First-principles data

crystal	space group	functional	remark	result
Cd3S2Se	P-4m2, no. 115	PBEsol	-	unit cell volume 309.6 Å³; number of formula units Z 2; volume per atom 25.80 Å³
K3SmAs2S8	C2/c, no. 15	PBE0	-	unit cell volume (56 atoms) 1627 Å³
wurtzite CuH	-	r²SCAN	-	volume of the unit cell 31.48 Å³; number of atoms in the cell 4; volume per atom 7.870 Å³
perovskite BaZrS3	Pnma, no. 62	PET-OMAD-S (machine-learned potential)	-	unit cell volume (20 atoms) 473.5 Å³
NaVSi2O6 pyroxene	-	r2SCAN+U	-	volume of the unit cell 427.6 Å³; number of atoms in the cell 40
Eu2CdAs2	Cmc2_1, no. 36	r2SCAN+rVV10	-	unit cell volume 532.6 Å³; number of atoms in the cell 20
Ba2Ru2RhAuB4	C222, no. 21	PBEsol	-	unit cell volume (20 atoms) 347.2 Å³
Zr2Co2Ag	Immm, no. 71	EAM (force field)	doubtful: it relaxed to a cell whose proportions differ from the given one's by over 8%	unit cell volume (10 atoms) 167.7 Å³; volume per atom 16.77 Å³
KVN2	I-42d, no. 122	PBE	-	conventional cell volume 262.4 Å³; number of formula units Z 4
MoC	P213	r²SCAN	-	volume of the unit cell 83.12 Å³; number of formula units Z 4
KRbRuS2Cl4	I-4m2, no. 119	PBEsol	-	unit cell volume (Z = 2) 439.9 Å³
(SF2)(CSOF4)	P1, no. 1	r2SCAN+D4	-	cell volume 160.6 Å³; number of formula units Z 1
In3Bi3SeS7	Cm, no. 8	r²SCAN	-	cell volume V 765.2 Å³; number of formula units Z 2
NaNi4H8	I-4m2, no. 119	r²SCAN	-	cell volume V (Z = 2) 212.7 Å³
AgHg2TlTe4	I-42m, no. 121	PBEsol	-	cell volume V 548.7 Å³; number of formula units Z 2; volume per atom 34.30 Å³
CsLi2Sb	Pmmn, no. 59	r2SCAN+rVV10	-	conventional cell volume 250.6 Å³; number of atoms in the cell 8; volume per atom 31.32 Å³
KAs4O6I	P6/mmm	PET-OMat-S (machine-learned potential)	-	unit-cell volume 238.2 Å³; number of formula units Z 1; volume per atom 19.85 Å³
MgZnSSe	P3m1	PET-MAD-S 1.6 (machine-learned potential)	-	unit cell volume 91.14 Å³; number of atoms in the cell 4
Nb5Pt	P-1, no. 2	PBEsol	-	unit cell volume (Z = 1) 102.5 Å³
D019 Ti3Al	-	r²SCAN	-	unit cell volume (8 atoms) 132.5 Å³
KLaZr2O6	P4/mmm	r²SCAN	-	volume of the conventional unit cell (10 atoms) 141.2 Å³
zinc blende GaN	F-43m, no. 216	vdW-DF3-opt2	-	volume of the unit cell 92.27 Å³; number of atoms in the cell 8
Cs2RbKCd4Sb4	C2/m	PET-MAD-S 1.6 (machine-learned potential)	-	unit cell volume 919.9 Å³; number of formula units Z 2
CsK3AcBi3S8	R-3m, no. 166	r2SCAN+rVV10	-	unit-cell volume (hexagonal axes) 1397 Å³; number of atoms in the cell 48; volume per atom 29.11 Å³
Sc2ZrTaOs4	P4/mmm, no. 123	r²SCAN	-	unit cell volume 132.1 Å³; number of atoms in the cell 8; volume per atom 16.51 Å³
TlYSe2	R-3m, no. 166	r2SCANh	-	cell volume (hexagonal axes) 349.3 Å³; number of formula units Z 3
Ca2ReCrO6	Fm-3m, no. 225	PBE+U	-	unit cell volume (Z = 4) 477.2 Å³
Nd2NiMnO6	P2_1/c, no. 14	r2SCAN+U	-	cell volume (Z = 2) 228.8 Å³; volume per atom 11.44 Å³
K2ZnTe2	Ibam, no. 72	HSE06	-	unit cell volume 724.2 Å³; number of atoms in the cell 20
MnSe	P4/nmm, no. 129	r2SCAN+rVV10	-	conventional cell volume (Z = 2) 92.56 Å³
SiSn	P6_3mc, no. 186	SCAN+rVV10	-	volume of the conventional unit cell (16 atoms) 429.4 Å³
CsCoCl4	P-1	r2SCAN+rVV10	-	unit cell volume (Z = 2) 303.2 Å³